First-principles data

Task: estimate the PET-OMAD-S (machine-learned potential) result for Mo₅Nb₂W in I4/mmm, no. 139.
Answer: unit cell volume 253.5 Å³ and number of formula units Z 2

Q: What does AM05 give for Ge₂H₃KO₅ in P1, no. 1?
A: The conventional cell volume is 162.3 Å³ and the number of formula units Z is 1.

Task: estimate the PBE+rVV10L result for HfTe₂ in P3̄m1, no. 164.
Answer: cell volume V (3 atoms) 89.96 Å³

Q: What does MACE-MPA-0 (machine-learned potential) give for RuTaVW in F4̄3m, no. 216?
A: The conventional cell volume is 245.9 Å³, the number of formula units Z is 4 and the volume per atom is 15.37 Å³.

Task: estimate the SevenNet-0 (machine-learned potential) result for Fe₃O₆S in R3, no. 146.
Answer: unit cell volume (hexagonal axes) 393.2 Å³, number of formula units Z 3 and volume per atom 13.11 Å³

Q: What does SevenNet-l3i5 (machine-learned potential) give for O₄Ti₃ in Fmmm, no. 69?
A: The volume of the conventional unit cell (Z = 4) is 283.3 Å³.

Q: What does optB88-vdW give for LaLiTe₂ in R3̄m, no. 166?
A: The unit cell volume (hexagonal axes, 12 atoms) is 378.9 Å³.

Task: estimate the DFT (PBEsol) result for VNiP in F-43m.
Answer: cell volume 155.7 Å³ and number of formula units Z 4

Task: estimate the r2SCAN meta-GGA result for TaMoNiPt in Pmmm.
Answer: unit-cell volume 58.45 Å³ and number of formula units Z 1

Q: What does SevenNet-0 (machine-learned potential) give for MgTe₂Zn in R3m, no. 160?
A: The volume of the conventional unit cell (hexagonal axes, 12 atoms) is 383.0 Å³.

Q: What does r2SCANh give for BiF₆KPb in Cmcm, no. 63?
A: The conventional cell volume is 596.5 Å³ and the number of atoms in the cell is 36.

Q: What does MACE-MPA-0 (machine-learned potential) give for Ni₂SnY₂ in Immm, no. 71?
A: The unit cell volume (Z = 2) is 201.3 Å³.

Task: estimate the r2SCAN+rVV10 result for Br₆CsLi₂Tl in P1, no. 1.
Answer: unit-cell volume 315.6 Å³ and number of formula units Z 1

Task: estimate the r2SCAN meta-GGA result for Ir₂O₆Ti in Cmmm, no. 65.
Answer: conventional cell volume 380.9 Å³ and number of atoms in the cell 36

Task: estimate the DFT (PBEsol) result for orthorhombic AlGdO₃.
Answer: unit cell volume (20 atoms) 206.2 Å³ and volume per atom 10.31 Å³

Task: estimate the DFT (PBE) result for CuO₄Zn₃ in Cm, no. 8.
Answer: conventional cell volume (16 atoms) 196.8 Å³